DFT results

## InPdLi$_2$ (No. 216)
DFT-r2SCAN results
unit cell volume: 257.1 Å³
number of atoms in the cell: 16
volume per atom: 16.07 Å³

## VRu$_2$Ge (No. 225)
MACE-MPA-0 (a learned potential that was trained on PBE), at its own relaxed structure and not DFT's results
unit-cell volume: 218.9 Å³
number of atoms in the cell: 16

## PtAl$_3$ (No. 221)
DFT-PBEsol results
cell volume: 59.37 Å³
number of formula units Z: 1
volume per atom: 14.84 Å³

## NbTa$_4$C$_5$ (No. 139)
PET-OMat-S (machine-learned potential) results
cell volume V: 225.3 Å³
number of atoms in the cell: 20

## NbBiO$_4$ (No. 13)
MACE-MPA-0 (machine-learned potential) results
unit cell volume (Z = 2): 163.6 Å³
volume per atom: 13.63 Å³

## Fe$_2$AcSi$_2$ (No. 139)
DFT-r2SCAN results
unit cell volume (Z = 2): 183.8 Å³
volume per atom: 18.38 Å³

## Mg$_2$GeSiN$_4$ (No. 82)
DFT-r2SCAN results
volume of the unit cell: 177.8 Å³
number of formula units Z: 2

## ZrGeTe (No. 129)
DFT-PBEsol results
unit cell volume: 126.4 Å³
number of formula units Z: 2

## NiCoRe$_6$ (No. 187)
MACE-MPA-0 (machine-learned potential) results
volume of the unit cell (8 atoms): 112.6 Å³

## Ga$_2$WTi$_2$ (No. 127)
TM results
unit cell volume (Z = 2): 154.1 Å³

## Co$_4$RuZr (No. 216)
DFT-PBEsol results
cell volume (24 atoms): 298.7 Å³

## Sb$_2$OSe$_2$ (No. 129)
PBE+D3(BJ) results
unit cell volume: 217.3 Å³
number of formula units Z: 2

## Cu$_2$BeF$_4$ (No. 121)
DFT-PBEsol results
volume of the conventional unit cell (Z = 2): 156.9 Å³

## CdNa$_2$GeS$_4$ (No. 31)
DFT-HSE06 results
cell volume: 406.7 Å³
number of atoms in the cell: 16

## antiperovskite InLa$_3$C
revPBE results
unit cell volume: 147.2 Å³
number of formula units Z: 1

## monoclinic L-histidine (C$_6$H$_9$N$_3$O$_2$)
r2SCAN+rVV10 results
volume of the conventional unit cell: 338.0 Å³
number of formula units Z: 2